| Crystal | Symmetry | Case | Functional | Remark | Result |
|---|---|---|---|---|---|
| InGeTe3 | P-31m | - | r²SCAN+rVV10 | - | energy barrier for interlayer sliding 1.84 meV Å⁻²; sliding energy barrier (higher value if there are two interlayer gaps) 1.84 meV Å⁻² |
| MgZn6O7 | Imm2 | - | r²SCAN | - | V/N 12 Å^3/atom |
| Sr2SnS3F2 | Pnma | neutral point defect V_{F}, F-rich | r²SCAN | - | unrelaxed formation energy E_f 6.68 eV |
| V2Fe3Al | P4/mmm | - | r²SCAN | - | theoretical density 6.97 g/cm³ |
| Ba6Au5 | Immm | - | r²SCAN | - | plasma frequency 3.16 eV; r.m.s. Fermi speed 4.00 ×10⁵ m/s; product of resistivity and mean free path 21.3 ×10⁻¹⁶ Ω m²; plasma frequency along the direction where it is lowest 2.84 eV; ωp,max 3.33 eV; electrical resistivity times electron mean free path (ρ·λ) for transport along the best axis 19.5 ×10⁻¹⁶ Ω m² |
| TaIr3Al2 | P4/mmm | at 5 GPa | LDA | - | calculated bandgap 0.0 eV |
| Y5GeP4 | I4/m | - | r²SCAN | - | average volume of yttrium atoms by Bader partitioning 15.3 Å³; average volume of germanium atoms by Bader partitioning 32.8 Å³; average volume of phosphorus atoms by Bader partitioning 31.0 Å³ |
| HfVSi2O7 | C2 | - | r²SCAN+U | - | bulk modulus B 163 GPa |
| Mg4Co5Te3O18 | C2/c | - | r²SCAN+U | - | shortest Te–O bond length 1.91 Å; shortest Mg–O bond length 1.93 Å; shortest Co–O bond length 1.96 Å |
| ZnCo3Fe8O16 | P-4m2 | - | r²SCAN+U | - | magnetic polarization J 1.20 T |
| Ce2SnBr8 | C2/m | - | r²SCAN+rVV10 | - | V/N 32 Å^3/atom |
| Ba2SiSe4 | P21/m | point defect K_{Ba}, site 2e at 0.3 0.25 0.58, in the growth that favours it most | r²SCAN+rVV10 with HSE06 band edges | further charges may be stable | formation energy at the VBM for charge state 0 0.35 eV; formation energy at the VBM for charge state -1 1.02 eV |